Computed values

Formula, Space group, Functional, Remark, Lowest plasmon energy (best-conducting or mean polarization) [eV]
CsCl-type YSb, "Pm-3m, #221", "r²SCAN+rVV10, for the best-conducting or the mean polarisation", above a zero of ε1 at 1.56 eV that is too damped to count, 15.35
Hf2Mn3Ir, R-3m, "r²SCAN, for the best-conducting or the mean polarisation", above a zero of ε1 at 0.11 eV that is too damped to count, 16.04